DFT results

formula, space group, functional, result
AcMnIO6, P312, hybrid DFT (HSE06), theoretical band gap 2.42 eV
AsIn2AlO6, R3, hybrid DFT (HSE06), theoretical smallest direct gap 3.992 eV